DFT results

formula; space group; theory; remark; result
nitrous oxide; #62; rev-vdW-DF2; -; volume of the unit cell (Z = 4) 192.1 Å³
SnCs2Cl4I2; #139; BLYP; -; volume of the unit cell (18 atoms) 774.7 Å³
RuLiO2; #58; DFT (r2SCAN); -; volume of the unit cell (Z = 2) 69.60 Å³
rhombohedral copper scandium oxide; -; r2SCAN+U+rVV10; -; volume of the unit cell (hexagonal axes, Z = 3) 151.7 Å³
Lu3NiCo2O9; P212121; r2SCAN+U; -; "volume of the unit cell 614.4 Å³; number of atoms in the cell 60"
Hg5CdTe6; #157; PET-OMAD-S (machine-learned potential); -; volume of the unit cell (12 atoms) 414.7 Å³
CuTa5; #10; EAM (force field); -; volume of the unit cell (6 atoms) 102.3 Å³
Pb4Se3Te; Cm; DFT (PBEsol); doubtful: the cells may differ in a second way, such as a distortion that only some of them made, so their differences needn't come from the stated change; "volume of the unit cell 476.8 Å³; number of formula units Z 2"